half-Heusler TmNiBi; GW (G₀W₀@HSE06) (remark: 4f levels left out); quasi-particle pole strength at the valence band top: 0.79; Z_CBM: 0.75
Ag₂MgGeO₄ (space group I4̄); GW (G₀W₀@r2SCAN); quasi-particle pole strength at the valence band top: 0.75; Z_CBM: 0.81